First-principles data

compound, space group, method, result
LaAsP4, No. 11, r2SCAN meta-GGA, As 4p orbital occupancy per atom 3.5; band center ε_4p − E_VBM of occupied As states -2.86 eV; P 3p orbital occupancy per atom 3.5; band center ε_3p − E_VBM of occupied P states -3.85 eV
Fe5NbHf2B2, No. 127, r2SCAN meta-GGA, B 2p orbital occupancy per atom 2.7; mean energy of the filled boron 2p states measured from the Fermi level -3.97 eV
RuSc4Sb, No. 11, r2SCAN meta-GGA, Sc 3d orbital occupancy per atom 1.9; mean energy of the filled scandium 3d states measured from the Fermi level -1.85 eV; Ru 4d orbital occupancy per atom 7.5; mean energy of the filled ruthenium 4d states measured from the Fermi level -2.49 eV; Sb 5s orbital occupancy per atom 1.6; mean energy of the filled antimony 5s states measured from the Fermi level -10.25 eV
B2 cobalt aluminide, -, r2SCAN meta-GGA, Co 3d orbital occupancy per atom 8.1; mean energy of the filled cobalt 3d states measured from the Fermi level -2.09 eV; Al 3p orbital occupancy per atom 2.3; mean energy of the filled aluminum 3p states measured from the Fermi level -4.48 eV
GdRa2SbO6, No. 225, r2SCAN meta-GGA, Sb 5p orbital occupancy per atom 1.1; band center ε_5p − E_VBM of occupied Sb states -3.89 eV; O 2p orbital occupancy per atom 5.1; band center ε_2p − E_VBM of occupied O states -1.53 eV
Ni3Cs2S4, No. 194, r²SCAN+rVV10, Cs 5p orbital occupancy per atom 6.0; band center ε_5p − E_VBM of occupied Cs states -8.91 eV; Ni 3d orbital occupancy per atom 8.7; band center ε_3d − E_VBM of occupied Ni states -1.51 eV; S 3p orbital occupancy per atom 4.8; band center ε_3p − E_VBM of occupied S states -3.66 eV
1T-chromium ditelluride, No. 164, r²SCAN+rVV10, Cr 3d orbital occupancy per atom 5.0; mean energy of the filled chromium 3d states measured from the Fermi level -1.80 eV; Te 5s orbital occupancy per atom 1.8; mean energy of the filled tellurium 5s states measured from the Fermi level -10.86 eV; Te 5p orbital occupancy per atom 4.3; mean energy of the filled tellurium 5p states measured from the Fermi level -2.46 eV
PtCr3N, No. 115, r2SCAN meta-GGA, Cr 3d orbital occupancy per atom 4.8; mean energy of the filled chromium 3d states measured from the Fermi level -2.17 eV; Pt 5d orbital occupancy per atom 9.0; mean energy of the filled platinum 5d states measured from the Fermi level -3.37 eV; N 2p orbital occupancy per atom 4.3; mean energy of the filled nitrogen 2p states measured from the Fermi level -5.65 eV